{"formula": "Ce7BBr12", "sg": "R-3", "xc": "r2SCAN+U", "hull distance [meV per atom]": 0.0, "theoretical density [g cm⁻³]": 4.71}
{"formula": "InTl₂K₃O₆", "sg": "C2/m", "xc": "DFT (r2SCAN)", "hull distance [meV per atom]": 2, "atomization energy per atom [eV/atom]": 3.57, "theoretical density [g cm⁻³]": 6.67, "formation energy E_f calculated with spin–orbit coupling (SOC) [eV/atom]": -1.375}
{"formula": "C6H16Ag2Br4N2", "sg": "P21/c", "xc": "r2SCAN+rVV10", "hull distance [meV per atom]": 76, "atomization energy per atom [eV/atom]": 3.82, "theoretical density [g cm⁻³]": 3.10}
{"formula": "RhK₄O₅", "sg": "I4", "xc": "DFT (r2SCAN)", "hull distance [meV per atom]": 10, "atomization energy per atom [eV/atom]": 3.56, "theoretical density [g cm⁻³]": 3.26}
{"formula": "AgClF₂", "sg": "P-1", "xc": "r2SCAN+rVV10", "hull distance [meV per atom]": 104, "atomization energy per atom [eV/atom]": 2.52, "theoretical density [g cm⁻³]": 3.77}
{"formula": "nickel(II) metavanadate (NiV₂O₆)", "sg": "Amm2", "xc": "r2SCAN+U", "hull distance [meV per atom]": 99, "theoretical density [g cm⁻³]": 3.27}
{"formula": "AcCdBiO", "sg": "P4/nmm", "xc": "r2SCAN+rVV10", "hull distance [meV per atom]": 0.0, "atomization energy per atom [eV/atom]": 4.51, "theoretical density [g cm⁻³]": 9.40, "formation energy E_f calculated with spin–orbit coupling (SOC) [eV/atom]": -1.854}
{"formula": "NiMgCuF₆", "sg": "P4₂nm", "xc": "r2SCAN+U", "hull distance [meV per atom]": 24, "theoretical density [g cm⁻³]": 4.36}
{"formula": "gallium(III) selenate (Ga₂(SeO₄)₃)", "sg": "R-3", "xc": "DFT (r2SCAN)", "hull distance [meV per atom]": 0.0, "atomization energy per atom [eV/atom]": 3.82, "theoretical density [g cm⁻³]": 4.08, "observed": "density = 4.13 g/cm³ (rhombohedral, powder, X-ray density)"}
{"formula": "InHfTaO6", "sg": "P-31c", "xc": "DFT (r2SCAN)", "hull distance [meV per atom]": 98, "atomization energy per atom [eV/atom]": 6.68, "theoretical density [g cm⁻³]": 8.53, "formation energy E_f calculated with spin–orbit coupling (SOC) [eV/atom]": -2.920}
{"formula": "TaCrAlO₆", "sg": "P4₂nm", "xc": "r2SCAN+U", "hull distance [meV per atom]": 59, "theoretical density [g cm⁻³]": 6.56, "formation energy E_f calculated with spin–orbit coupling (SOC) [eV/atom]": -2.837}
{"formula": "AuCsPo", "sg": "Pmma", "xc": "r2SCAN+rVV10", "hull distance [meV per atom]": 0.0, "atomization energy per atom [eV/atom]": 3.00, "theoretical density [g cm⁻³]": 7.40, "formation energy E_f calculated with spin–orbit coupling (SOC) [eV/atom]": -0.589}
{"formula": "niobium oxide trifluoride (NbOF₃)", "sg": "Cmcm", "xc": "r2SCAN+rVV10", "hull distance [meV per atom]": 0.0, "atomization energy per atom [eV/atom]": 5.75, "theoretical density [g cm⁻³]": 4.30}
{"formula": "TaTiInO₆", "sg": "P-31c", "xc": "DFT (r2SCAN)", "hull distance [meV per atom]": 41, "atomization energy per atom [eV/atom]": 6.39, "theoretical density [g cm⁻³]": 6.97, "formation energy E_f calculated with spin–orbit coupling (SOC) [eV/atom]": -2.820}
{"formula": "Cs2Ni2PtSe4", "sg": "Fmmm", "xc": "r2SCAN+rVV10", "hull distance [meV per atom]": 1, "atomization energy per atom [eV/atom]": 3.94, "theoretical density [g cm⁻³]": 6.22, "formation energy E_f calculated with spin–orbit coupling (SOC) [eV/atom]": -0.783}
{"formula": "K3Tl4AgCl8", "sg": "R-3m", "xc": "r2SCAN+rVV10", "hull distance [meV per atom]": 43, "atomization energy per atom [eV/atom]": 3.12, "theoretical density [g cm⁻³]": 4.64, "formation energy E_f calculated with spin–orbit coupling (SOC) [eV/atom]": -1.464}
{"formula": "Fr3Co2F7", "sg": "I4/mmm", "xc": "r2SCAN+U", "hull distance [meV per atom]": 33, "theoretical density [g cm⁻³]": 6.99, "formation energy E_f calculated with spin–orbit coupling (SOC) [eV/atom]": -2.625}
{"formula": "SrCs₂As₂O₆", "sg": "R-3m", "xc": "DFT (r2SCAN)", "hull distance [meV per atom]": 22, "atomization energy per atom [eV/atom]": 4.37, "theoretical density [g cm⁻³]": 4.59}
{"formula": "PbSn3S4", "sg": "Pm", "xc": "r2SCAN+rVV10", "hull distance [meV per atom]": 17, "atomization energy per atom [eV/atom]": 3.77, "theoretical density [g cm⁻³]": 5.85, "formation energy E_f calculated with spin–orbit coupling (SOC) [eV/atom]": -0.508}
{"formula": "Sr₂FrIO₆", "sg": "R3", "xc": "DFT (r2SCAN)", "hull distance [meV per atom]": 76, "theoretical density [g cm⁻³]": 5.65, "formation energy E_f calculated with spin–orbit coupling (SOC) [eV/atom]": -1.786}
{"formula": "NaSiBO₄", "sg": "P6₃", "xc": "DFT (r2SCAN)", "hull distance [meV per atom]": 9, "atomization energy per atom [eV/atom]": 6.05, "theoretical density [g cm⁻³]": 2.92}
{"formula": "Cu2CdTe3O8Cl2", "sg": "P2/c", "xc": "r2SCAN+rVV10", "hull distance [meV per atom]": 7, "atomization energy per atom [eV/atom]": 3.76, "theoretical density [g cm⁻³]": 5.20, "formation energy E_f calculated with spin–orbit coupling (SOC) [eV/atom]": -1.090}
{"formula": "In₂BiNaBr₆", "sg": "P2₁/c", "xc": "r2SCAN+rVV10", "hull distance [meV per atom]": 64, "atomization energy per atom [eV/atom]": 2.76, "theoretical density [g cm⁻³]": 4.85, "formation energy E_f calculated with spin–orbit coupling (SOC) [eV/atom]": -0.933}
{"formula": "vanadium(IV) oxyfluoride (VOF₂)", "sg": "P1", "xc": "r2SCAN+U", "hull distance [meV per atom]": 26, "theoretical density [g cm⁻³]": 3.50, "observed": "VOF2 (phase not stated): density = 3.396 g/cm³ (293 K, pycnometry)"}